Q: What does hybrid DFT (HSE06) give for AmMnSr₂O₆ (No. 225)?
A: The maximum magnitude of the atomic-sphere moment μ(Am) is 4.45 Bohr magnetons and the maximum magnitude of the atomic-sphere moment μ(Mn) is 2.67 Bohr magnetons.

Q: What does hybrid DFT (HSE06) give for orthorhombic La-123?
A: The maximum magnitude of the atomic-sphere moment μ(Cu) is 0.67 Bohr magnetons.

Q: What does hybrid DFT (HSE06) give for AlV2F9 (P-3m1)?
A: The maximum magnitude of the atomic-sphere moment μ(V) is 1.54 Bohr magnetons.

Q: What does hybrid DFT (HSE06) give for TlCuPO4 (C2/c)?
A: The maximum magnitude of the atomic-sphere moment μ(Cu) is 0.75 Bohr magnetons.